Computed values

We ran r²SCAN on ordered ScPtIn₁.₅Al₀.₅ [Cm] and found that its distance to the convex hull is 40 meV per atom, its E_coh per atom is 4.61 eV per atom, its total DOS at the Fermi energy is 0.39 per eV per atom, its unenhanced Sommerfeld coefficient γ is 3.64 mJ/(mol K²), its D_calc is 8.95 g/cc and its ΔHf (incl. SOC) is -0.827 eV per atom. When V₁₂Ga₃Si [Pmmm] is calculated with r²SCAN, the distance to the convex hull is 31 meV per atom, the E_coh per atom is 4.63 eV per atom, the total DOS at the Fermi energy is 1.19 per eV per atom, the unenhanced Sommerfeld coefficient γ is 44.6 mJ/(mol K²) and the D_calc is 6.55 g/cc. We ran PBEsol+DMFT on a (112̄0)-oriented film of SrIrNiZn (thickness of about 8 Å, with substitution of the outermost Ir by Pt) and found that its electronic specific heat coefficient is 9.172 mJ/(mol K²). We ran r²SCAN on VCrRu [P3m1] and found that its distance to the convex hull is 64 meV per atom, its E_coh per atom is 4.97 eV per atom, its total DOS at the Fermi energy is 0.83 per eV per atom, its unenhanced Sommerfeld coefficient γ is 5.88 mJ/(mol K²) and its D_calc is 8.52 g/cc. We ran r²SCAN on PdAlCrO₆ [P4₂nm] and found that its lattice vibrational entropy at 50 K is 2.7 J/(mol K), its lattice vibrational entropy at 100 K is 16.2 J/(mol K), its lattice vibrational entropy at 200 K is 66.6 J/(mol K), its lattice vibrational entropy at 298 K is 118.8 J/(mol K), its lattice vibrational entropy at 600 K is 245.7 J/(mol K) and its lattice vibrational entropy at 1000 K is 353.7 J/(mol K). When beta-iron monoboride (FeB) is calculated with PBEsol+DMFT, the electronic specific heat coefficient is 19.968 mJ/(mol K²). Experiment gives it a Sommerfeld coefficient of 10.33 mJ/(mol K²). We ran r²SCAN on Zr2NiP2 [P63/mmc] and found that its distance to the convex hull is 0.0 meV per atom, its E_coh per atom is 5.98 eV per atom, its total DOS at the Fermi energy is 0.15 per eV per atom, its unenhanced Sommerfeld coefficient γ is 1.80 mJ/(mol K²) and its D_calc is 6.27 g/cc. When Zr₂B₃ [Cmcm] is calculated with r²SCAN, the distance to the convex hull is 28 meV per atom, the E_coh per atom is 6.92 eV per atom, the total DOS at the Fermi energy is 0.34 per eV per atom, the unenhanced Sommerfeld coefficient γ is 4.05 mJ/(mol K²) and the D_calc is 6.17 g/cc. We ran PET-MAD, harmonic, at constant volume, on a structure that the potential relaxed and DFT didn't on Zn3ZrS5 [Pmn21] and found that its harmonic heat capacity at 298 K by a learned potential is 203.4 J/(mol K). We ran r²SCAN on PrNi₁₂B₆ [Cmc2₁] and found that its distance to the convex hull is 0.0 meV per atom, its total DOS at the Fermi energy is 0.45 per eV per atom, its unenhanced Sommerfeld coefficient γ is 19.9 mJ/(mol K²) and its D_calc is 7.88 g/cc. We ran r²SCAN on Mg₂PdBi₂ [Ibam] and found that its distance to the convex hull is 67 meV per atom, its E_coh per atom is 2.76 eV per atom, its total DOS at the Fermi energy is 0.42 per eV per atom, its unenhanced Sommerfeld coefficient γ is 4.95 mJ/(mol K²), its D_calc is 7.88 g/cc and its ΔHf (incl. SOC) is -0.330 eV per atom. When Ni₁₅O₁₆ [R3̄m] is calculated with r²SCAN+U, the distance to the convex hull is 33 meV per atom, the total DOS at the Fermi energy is 0.17 per eV per atom, the unenhanced Sommerfeld coefficient γ is 12.4 mJ/(mol K²) and the D_calc is 6.54 g/cc. We ran r²SCAN on Ti₃InN [Cmcm] and found that its lattice vibrational entropy at 50 K is 6.5 J/(mol K), its lattice vibrational entropy at 100 K is 30.0 J/(mol K), its lattice vibrational entropy at 200 K is 79.5 J/(mol K), its lattice vibrational entropy at 298 K is 119.0 J/(mol K), its lattice vibrational entropy at 600 K is 198.0 J/(mol K) and its lattice vibrational entropy at 1000 K is 260.0 J/(mol K). When BaCa₅ [P6̄2m] is calculated with r²SCAN, the E_coh per atom is 2.08 eV per atom, the total DOS at the Fermi energy is 0.50 per eV per atom, the unenhanced Sommerfeld coefficient γ is 7.02 mJ/(mol K²) and the D_calc is 2.01 g/cc. When Y2Mo2O7 [I41/a] is calculated with r²SCAN+U, quasi-harmonic to first order, at constant pressure, with the electrons' part, if any, the heat capacity at constant pressure at 300 K (r2SCAN+U) is 219 J/(mol K). When Cr₂MoRu [R3̄m] (cell parameters taken from Cr₂MoFe) is calculated with PBEsol+DMFT, the electronic specific heat coefficient is 17.564 mJ/(mol K²). When TiGeO₄ [Cmmm] is calculated with harmonic phonons in HSE06 (as a correction to r²SCAN's), the ω_upper/ω_lower of the lowest phonon gap (HSE06, 1 if none) is 1, the zero-point vibrational energy calculated with HSE06 is 78.7 meV per atom, the vibrational entropy at 298 K (HSE06) is 87.6 J/(mol K) and the lattice heat capacity at 298 K from HSE06 harmonic phonons is 105.6 J/(mol K). When full-Heusler TaRu₂Al is calculated with r²SCAN, the lowest optical-branch frequency at the BZ center (negative for an imaginary mode) is 179.2 cm-1, the direction-averaged CLTE at 300 K is 5.611 ppm/°C, the Grüneisen constant γ at 300 K is 1.703, the heat capacity at constant pressure (300 K) is 91.32 J/(mol K) and the S at 298.15 K is 105.88 J/(mol K). We ran GGA-PBEsol on Pb₂CdSe₃ [P3̄m1] and found that its lowest optical-branch frequency at the BZ center (negative for an imaginary mode) is 51.19 cm-1, its direction-averaged CLTE at 300 K is 18.47 ppm/°C, its in-plane (⊥ c) coefficient of linear thermal expansion at 300 K is 16.00 ppm/°C, its c-axis coefficient of thermal expansion (CTE) at 300 K is 23.41 ppm/°C, its Grüneisen constant γ at 300 K is 2.118 and its heat capacity at constant pressure (300 K) is 152.28 J/(mol K). We ran r²SCAN on La₆MgAl₅ [Cmmm] and found that its distance to the convex hull is 65 meV per atom, its E_coh per atom is 3.95 eV per atom, its total DOS at the Fermi energy is 0.53 per eV per atom, its unenhanced Sommerfeld coefficient γ is 15.0 mJ/(mol K²) and its D_calc is 4.86 g/cc. When Cu₂PtNi [Pmmm] is calculated with PBEsol+DMFT, the electronic specific heat coefficient is 14.380 mJ/(mol K²). When Ti₂WAl [P4/mmm] is calculated with PBEsol+DMFT, the electronic specific heat coefficient is 6.008 mJ/(mol K²). We ran PBEsol+DMFT on the (001) surface of Pt5Ni4 [C2/m] (7.6 Å film) and found that its electronic specific heat coefficient is 65.142 mJ/(mol K²). We ran r²SCAN on CaLaPt₂ [Fm3̄m] and found that its distance to the convex hull is 59 meV per atom, its E_coh per atom is 5.43 eV per atom, its total DOS at the Fermi energy is 0.45 per eV per atom, its unenhanced Sommerfeld coefficient γ is 4.28 mJ/(mol K²), its D_calc is 10.41 g/cc and its ΔHf (incl. SOC) is -1.034 eV per atom. When Bi₅Rh₂O₁₂ [C2/m] is calculated with r²SCAN, the distance to the convex hull is 36 meV per atom, the E_coh per atom is 4.10 eV per atom, the total DOS at the Fermi energy is 0.26 per eV per atom, the unenhanced Sommerfeld coefficient γ is 11.8 mJ/(mol K²), the D_calc is 8.93 g/cc and the ΔHf (incl. SOC) is -1.004 eV per atom. When Ti4MoSi3 [Cmmm] (at 2 GPa) is calculated with PBEsol+DMFT, the electronic specific heat coefficient is 21.376 mJ/(mol K²). When Hf₃Sn [I4/mmm] is calculated with a learned potential, harmonic, at constant volume, without any electrons' part, on a structure that the potential relaxed and DFT didn't, the harmonic heat capacity at 298 K by a learned potential is 97.2 J/(mol K). When CaY₂Au₄Zn [R3̄m] is calculated with r²SCAN, the distance to the convex hull is 88 meV per atom, the E_coh per atom is 3.94 eV per atom, the total DOS at the Fermi energy is 0.48 per eV per atom, the unenhanced Sommerfeld coefficient γ is 9.12 mJ/(mol K²), the D_calc is 10.44 g/cc and the ΔHf (incl. SOC) is -0.766 eV per atom. We ran PET-OMAD-S (machine-learned potential) on ScInN2 [Cmmm] and found that its lowest optical-branch frequency at the BZ center (negative for an imaginary mode) is 114.0 cm-1, its direction-averaged CLTE at 300 K is 9.770 ppm/°C, its Grüneisen constant γ at 300 K is 1.889, its heat capacity at constant pressure (300 K) is 82.48 J/(mol K) and its S at 298.15 K is 82.24 J/(mol K). When Co₃Pd₂Ge₃ [P3m1] is calculated with PBEsol+DMFT, the electronic specific heat coefficient is 35.792 mJ/(mol K²). When La₃NiAl₃Ge₂ [P6̄2m] is calculated with PBEsol+DMFT, the electronic specific heat coefficient is 11.052 mJ/(mol K²). When TiV₂O₇ [P1] is calculated with r²SCAN+U, harmonic, at constant volume, the phonon heat capacity at 298 K in the harmonic approximation (r2SCAN+U) is 181 J/(mol K).